hollandite KIr4O8 [I4/m] / r2SCAN meta-GGA / elastic shear modulus 37.4 GPa / elastic modulus 104 GPa / Poisson's ratio ν 0.38 / ρ_calc 9.80 g/cm3 / K 142 GPa / universal anisotropy index (5G_V/GR + KV/KR − 6) 14
Ca3 Ir1 O6 [P21/c] / r2SCAN meta-GGA / elastic shear modulus 62 GPa / elastic modulus 161 GPa
Co1 Cu3 O6 [Cmmm] / r2SCAN+U / elastic shear modulus 67.3 GPa / elastic modulus 180 GPa / Poisson's ratio ν 0.34 / ρ_calc 5.88 g/cm3 / K 180 GPa / universal anisotropy index (5G_V/GR + KV/KR − 6) 0.51
As2 Cu15 O20 [P-1] / r2SCAN meta-GGA / elastic shear modulus 38 GPa / elastic modulus 104 GPa
As1 Ge3 P2 [C2/m] / r2SCAN+rVV10 / elastic shear modulus 26.2 GPa / elastic modulus 62.5 GPa / Poisson's ratio ν 0.19 / ρ_calc 4.41 g/cm3 / K 21.4 GPa / universal anisotropy index (5G_V/GR + KV/KR − 6) 4.8
Ga2 Ge1 La1 Pt1 [I4mm] / r2SCAN meta-GGA / elastic shear modulus 46.1 GPa / elastic modulus 119 GPa / Poisson's ratio ν 0.29 / ρ_calc 9.00 g/cm3 / K 96.8 GPa / universal anisotropy index (5G_V/GR + KV/KR − 6) 0.04
Be2 Ge1 N4 Zr1 [I-42m] / r2SCAN meta-GGA / elastic shear modulus 76 GPa / elastic modulus 199 GPa
Hf4 Pd1 Pt3 [Pm] / r2SCAN meta-GGA / elastic shear modulus 55.4 GPa / elastic modulus 151 GPa / Poisson's ratio ν 0.36 / ρ_calc 15.7 g/cm3 / K 178 GPa / universal anisotropy index (5G_V/GR + KV/KR − 6) 2.5